Q: What does DFT-HSE06 give for BaPdZn₂ (space group R3̄m)?
A: The volume of the unit cell (hexagonal axes) is 297.9 Å³, the number of formula units Z is 3 and the volume per atom is 24.83 Å³.

Q: What does HSE06+D3(BJ) give for Ni₂CuTe₂S₄ (space group Cm)?
A: The cell volume V (18 atoms) is 295.7 Å³.

Q: What does DFT-r2SCAN give for Sr2CaWO6 (space group C2/m)?
A: The unit cell volume (Z = 2) is 277.7 Å³.

Q: What does DFT-PBE give for Ag2ZnGeH8 (space group P3m1)?
A: The cell volume is 180.9 Å³ and the number of atoms in the cell is 12.